Calculated properties

rhombohedral Mg6HgSe3Te4 (R3m) by r²SCAN -> cell volume (hexagonal axes, 42 atoms) 1292 Å³
rhombohedral ordered Hg0.75Zn0.25Se0.5Te0.5 (R3m) by Stillinger-Weber (force field) -> volume of the unit cell (hexagonal axes) 701.8 Å³, number of atoms in the cell 24